Simulation summary

Crystal; Symmetry; Method; Result
D022 trinickel aluminide; -; MS1; cell volume (8 atoms) 87.24 Å³
RuSi (ruthenium monosilicide); #129; TM; cell volume (Z = 2) 52.12 Å³